Computed values

hexagonal ScBC (space group P6₃/mmc, No. 194)
functional: r2SCAN meta-GGA
magnetic moment per formula unit: 0.00 μB

rhombohedral Tc₃FeCu₃LaO₁₂ (space group R-3, No. 148)
functional: r2SCAN+U
magnetic moment per formula unit: 1.0 μB

orthorhombic intermetallic Li₅Sn (space group Immm, No. 71)
functional: r2SCAN meta-GGA
magnetic moment per formula unit: 0.00 μB

hexagonal molybdenum rhenium carbide Mo₃Re₂C₄ (space group P6₃/mmc, No. 194)
functional: r2SCAN meta-GGA
magnetic moment per formula unit: 0.00 μB

rhombohedral titanium cadmium carbide Ti₅Cd₂C₃ (space group R-3m, No. 166)
functional: DFT (PBEsol)
magnetic moment per formula unit: 0.00 μB

DyIrSn (space group P-62m)
functional: r2SCAN meta-GGA
remark: 4f moments left out
magnetic moment per formula unit: 0.00 μB

tetragonal mercury beryllium telluride HgBeTe₂ (space group I-42d, No. 122)
functional: HSE06+D3
magnetic moment per formula unit: 0.00 μB

orthorhombic perovskite CoTbO₃
functional: HSE06 hybrid DFT
remark: other calculations of this phase find no net moment
magnetic moment per formula unit: 6.0 μB

orthorhombic Ca₆SiN₂Se (space group Cmmm, No. 65)
functional: r2SCAN meta-GGA
magnetic moment per formula unit: 0.00 μB

monoclinic Fe₂NF₃ (space group P2₁/c, No. 14)
functional: r2SCAN+U
magnetic moment per formula unit: 0.00 μB

monoclinic intermetallic Fe₂NiPd (space group C2/m, No. 12)
functional: HSE06 hybrid DFT
remark: another spin order may be lower
magnetic moment per formula unit: 7.42 μB

orthorhombic lithium titanium oxide Li₂TiO₃ (space group Cmc2₁, No. 36)
functional: HSE06 hybrid DFT
magnetic moment per formula unit: 0.00 μB

rhombohedral FeYB₂O₆ (space group R-3, No. 148)
functional: HISS
remark: not the ground state
magnetic moment per formula unit: 5.0 μB

monoclinic LiSbS₂ (space group C2/c, No. 15)
functional: r2SCAN meta-GGA
magnetic moment per formula unit: 0.00 μB

Ba4Sr3 (space group I4/mmm)
functional: r2SCAN meta-GGA
magnetic moment per formula unit: 0.3 μB

trigonal InGeSe₃ (space group P-31m, No. 162)
functional: rev-vdW-DF2
magnetic moment per formula unit: 0.00 μB

tetragonal CsKO₂H₂ (space group I4/mcm, No. 140)
functional: r2SCAN+rVV10
magnetic moment per formula unit: 0.00 μB

trigonal intermetallic Mn₂Co₃Zn (space group P-3m1, No. 164)
functional: BLYP
remark: another spin order may be lower
magnetic moment per formula unit: 7.54 μB

tetragonal zinc arsenide Zn₃As₂ (space group P4₂/nmc, No. 137)
functional: r2SCAN meta-GGA
magnetic moment per formula unit: 0.00 μB

monoclinic sodium bismuth oxide NaBiO₂ (space group C2/c, No. 15)
functional: r2SCAN+rVV10
magnetic moment per formula unit: 0.00 μB

tetragonal barium palladium zinc phosphide Ba₂Pd₇ZnP₃ (space group I-4m2, No. 119)
functional: r2SCAN meta-GGA
magnetic moment per formula unit: 0.00 μB

monoclinic AsF₆B (space group P2₁/c, No. 14)
functional: r2SCAN+rVV10
magnetic moment per formula unit: 0.00 μB

monoclinic AuPO₄ (space group C2/c, No. 15)
functional: HSE06 hybrid DFT
magnetic moment per formula unit: 0.00 μB

rhombohedral lithium erbium sulfide LiErS₂ (space group R-3m, No. 166)
functional: PBEsol+SOC
remark: other calculations of this phase find no net moment
magnetic moment per formula unit: 2.80 μB